DFT results

Compound; Symmetry; Case; Functional; Result; lab value
C5H8N12O5; P-1; -; r²SCAN with spin–orbit coupling; "spin splitting ΔEVB 0.00 meV; linear spin-splitting coefficient for holes 0.00 eV Å; spin splitting of the conduction band 0.00 meV; conduction-band spin-splitting constant α 0.00 eV Å"; -
monoclinic AlGeLaO5; C2/c; H replacing O (H_{O}) (3-fold site), 1 in every 20 substituted; SevenNet-0 (machine-learned potential); substitution energy 4.3 eV; -
tetragonal Cu2MgS4Sn; I-42m; positive charge carriers (holes); HSE06 with spin–orbit coupling; "Seebeck coefficient at 900 K and a carrier concentration of 1e+18 cm⁻³ 759 μV K⁻¹; Seebeck coefficient at 900 K and a carrier concentration of 1e+19 cm⁻³ 561 μV K⁻¹; Seebeck coefficient at 900 K and a carrier concentration of 1e+20 cm⁻³ 364 μV K⁻¹; Seebeck coefficient at 900 K and a carrier concentration of 1e+21 cm⁻³ 180 μV K⁻¹"; -
rhombohedral InPt3; R-3m; -; rSCAN; computed E_gap 0.0 eV; InPt3 (Cu3Au type, Pm-3m): band gap = 0 eV (a metal, no gap)